At the HSE06 hybrid DFT level, InLiP (#164) shows a mean electron mass of 0.33 electron masses.

At the HSE06 hybrid DFT level, a Ga_Cu center in Ga2CuAgSe4 (#82) (remark: further charges may be stable) shows a transition level above valence band (+2/0) of 1.12 eV and a transition level below conduction band (+2/0) of 0.18 eV.

According to r2SCAN meta-GGA, In6Au4Ba (#187) has an electrons per atom (filled shells, In 5p) of 2.1 and a band centre from the Fermi level (filled shells, In 5p) of -3.65 eV.

At the r2SCAN meta-GGA level, beta-CrK2O4 (spin-restricted) shows an energy of formation of -2.15 eV per atom. Experimentally, CrK2O4 (orthorhombic, Pnma) has a formation enthalpy of -1404 kJ/mol, or -2.079 eV/atom (298.15 K).

According to r2SCAN meta-GGA, ScAlGe (Cmcm) has an electrons per atom (filled shells, Sc 3d) of 1.9, a band centre from the Fermi level (filled shells, Sc 3d) of -2.04 eV, an electrons per atom (filled shells, Al 3p) of 2.1, a band centre from the Fermi level (filled shells, Al 3p) of -4.40 eV, an electrons per atom (filled shells, Ge 4s) of 1.3 and a band centre from the Fermi level (filled shells, Ge 4s) of -8.94 eV.

According to r2SCAN meta-GGA, Ag2PdCa (#63) has a plasma frequency of 4.71 eV, a rms Fermi velocity of 7.40 ×10⁵ m/s, a resistivity times mean free path of 17.2 ×10⁻¹⁶ Ω m², a lowest plasma frequency of 4.24 eV, a highest plasma frequency of 5.17 eV and a resistivity times mean free path along best axis of 14.5 ×10⁻¹⁶ Ω m².

At the r2SCAN meta-GGA level, Lu2InF7 (Cmmm) shows a volume of 16.3 Å³ per atom.

According to HSE06+D3, COS (R3m) has a calculated smallest direct gap of 6.373 eV, a hole mass (harmonic mean over directions) of 4.125 m_e, a shear modulus (Hill average) of 2.57 GPa, a Young's modulus (Hill average) of 6.59 GPa, an elastic constant C11 of 7.65 GPa and an elastic constant C12 of 3.54 GPa.

At the r2SCAN meta-GGA level, SnTi2 (#194) (at T = 300 K) shows a median speed (heat carriers along the worst direction) of 2.1 km/s and a median lifetime (heat carriers along the worst direction) of 18 ps.

At the r2SCAN meta-GGA level, InZnPS (#160) (remark: signs depend on the cell's orientation) shows an electrons' part of the Pockels coefficient (r33) of -3.67 pm/V, an electrons' part of the Pockels coefficient (r22) of 1.37 pm/V, an electrons' part of the Pockels coefficient (r51) of 0.67 pm/V and an electrons' part of the Pockels coefficient (r13) of 0.65 pm/V.

According to r2SCAN meta-GGA, CuMgSi (#12) has a resistivity times mean free path along worst axis of 18.0 ×10⁻¹⁶ Ω m².

According to r2SCAN+rVV10, C4H4N2OS (#14) has an electrons per atom (filled shells, C 2p) of 2.3, a band centre from the valence band top (filled shells, C 2p) of -5.67 eV, an electrons per atom (filled shells, H 1s) of 0.5, a band centre from the valence band top (filled shells, H 1s) of -6.90 eV, an electrons per atom (filled shells, O 2p) of 4.6 and a band centre from the valence band top (filled shells, O 2p) of -3.59 eV.

According to r2SCAN meta-GGA, BaPtSnSi2 (I4mm) has a field gradient Vzz (Ba) of 0.93 ×10²¹ V/m², a field gradient's asymmetry (Ba) of 0.00, a quadrupole coupling size (Ba) of 5.30 MHz, a highest NQR line (Ba) of 2.65 MHz, a field gradient Vzz (Sn) of -7.11 ×10²¹ V/m² and a field gradient's asymmetry (Sn) of 0.00.

According to r2SCAN meta-GGA, NaCs2C6N9 (#176) has a gap slope with pressure of 91.1 meV/GPa, a calculated gap slope with log volume of -1.38 eV, a calculated least direct gap slope with log volume of -1.47 eV and a hydrostatic bulk modulus of 15.1 GPa.

According to r2SCAN+rVV10, MgK6Br8 (#225) has a mean Bader basin volume (K) of 21.8 Å³, a mean Bader basin volume (Mg) of 6.2 Å³ and a mean Bader basin volume (Br) of 43.7 Å³.

At the HSE06 hybrid DFT level, hexagonal MnAs shows an energy of formation of -0.41 eV per atom. In the lab, it shows a formation enthalpy of -57.7 kJ/mol (NiAs type, 298 K).